DFT results

compound; symmetry; theory; gap slope with pressure [meV/GPa]; calculated gap slope with log volume [eV]; calculated least direct gap slope with log volume [eV]; hydrostatic bulk modulus [GPa]
LaBN₂; R-3c; DFT-r2SCAN; -4.6; 0.60; 0.60; 131